Computed values

Calculations on Al1 N4 Sc3 in Imm2 with GGA-PBEsol yield an average bond length from Sc to its 4 closest atoms of 2.120 Å.